DFT results

compound  symmetry  system  method  remark  result
monoclinic Zn2ZrMo4N8  No. 10  -  DFT-r2SCAN  -  formation energy -0.7 eV per atom
trigonal Hf2SnS4Se2  No. 156  (0001) plane strained biaxially by -0.75%  r2SCAN+D3(BJ)  -  onset of strong absorption (10 per μm) 2.120 eV; reflectance at 589 nm 34.27 %; refractive index at 589 nm 3.768; extinction coefficient at 589 nm 0.441; refractive index at 193 nm 2.584; extinction coefficient at 193 nm 1.847
NbFe3  Fm-3m  -  r2SCAN+SOC  -  orbital moments (spins along a, Nb) -0.013 μB
Li4Ag2PoTe2  P-3m1  -  r2SCAN+D4  -  formation energy -0.7 eV per atom
trigonal Ti2Ni4Al3  No. 164  -  DFT-r2SCAN  -  unscreened plasma energy of free electrons 3.15 eV; lowest plasmon 16.29 eV; sunlight absorbed by an opaque piece 47 %; daylight through a 10 nm film 23 %; width of hyperbolic range 0.00 eV; mean interband ε2 from 800 to 2500 nm 30
tetragonal Pd4AuZn5  No. 123  -  DFT-r2SCAN  -  resistivity times mean free path along worst axis 13.0 ×10⁻¹⁶ Ω m²
C3H11AlOSi  C2/c  electrons  r2SCAN+SOC  -  Seebeck coefficient at 600 K (doping 1e+18 per cm³) -598 μV/K; Seebeck coefficient at 600 K (doping 1e+19 per cm³) -400 μV/K; Seebeck coefficient at 600 K (doping 1e+20 per cm³) -210 μV/K; Seebeck coefficient at 600 K (doping 1e+21 per cm³) -47 μV/K
Ni3P(110) [I-4] on an InGaSb2(100) [P-4m2] [zincblende (110)] substrate  -  -  r2SCAN+rVV10  this method failed a lab check: work of separation  work of separation 1.44 J/m²
hexagonal ThCd3  No. 194  -  DFT-r2SCAN  -  density 9.51 g/cm³; energy above competing phases 3 meV/atom; cohesive energy 2.47 eV/atom; states at Fermi level 0.46 per eV per atom
tetragonal Al3As2Sb  No. 119  (110) plane strained biaxially by +2.25%  DFT-r2SCAN  -  lattice constant a 4.139 Å; lattice constant c 17.91 Å; density 3.820 g/cm³; mean distance to the nearest neighbour 2.529 Å; shortest distance from Sb to its first shell of neighbours 2.646 Å; longest distance from Sb to its first shell of neighbours 2.646 Å
Sc2TiO5  Cmcm  +2.4% biaxial strain in the (001) plane  HSE06+BSE  -  binding energy of the lowest direct exciton 0.929 eV; energy of the lowest bright exciton 3.921 eV; refractive index at 589 nm with excitons 2.195
SrHoInCl6  P-31c  -  r2SCAN+rVV10  4f levels left out  energy above hull 59 meV/atom; density 3.35 g/cm³
orthorhombic YCrS3  No. 62  -  DFT-r2SCAN  the magnetic order is undecided  largest atomic moment 2.73 μB; magnetisation 0.37 T; lead of parallel spins over the best other order 0.0 meV per magnetic atom
tetragonal Ni9AlSi2  No. 123  -  DFT-r2SCAN  -  plasma frequency 2.24 eV; rms Fermi velocity 1.77 ×10⁵ m/s; resistivity times mean free path 21.2 ×10⁻¹⁶ Ω m²; lowest plasma frequency 2.04 eV; highest plasma frequency 2.33 eV; resistivity times mean free path along best axis 19.6 ×10⁻¹⁶ Ω m²
monoclinic BaMgCoF6  No. 15  -  r2SCAN+U shifted to the HSE06 gap  -  onset of direct absorption at 1 per μm 7.91 eV; computed onset above band gap 2.76 eV; onset of direct absorption at 10 per μm 9.07 eV; direct absorption at 589 nm 0.00 per μm; efficiency of an ideal solar cell 0.5 μm thick by direct absorption 0.0 %
AcRh  Pnma  -  DFT-r2SCAN  -  formation energy -0.7 eV per atom